NaBi2 (Fd-3m) by r2SCAN meta-GGA -> cell volume V (Z = 8) 820.3 Å³